Simulation summary

## orthorhombic Ga2BPAs2 in Imm2, (001) plane strained biaxially by +3%, remaining dimensions unchanged
SOGGA11-X results
calculated E_g^dir: 3.108 eV